First-principles data

Mg4As2Te (Fd-3m, no. 227) by r2SCAN+rVV10 -> cell volume V 1460 Å³, number of formula units Z 8, volume per atom 26.08 Å³
ordered Zr0.5Ti0.5Te2 (P2/m, no. 10) by PBE+D3(BJ) -> cell volume V 159.3 Å³, number of atoms in the cell 6, volume per atom 26.54 Å³